First-principles data

monoclinic FeMo₂NiTa₂ (C2/m, #12); PBEsol+DMFT; γel 16.416 mJ/(mol K²)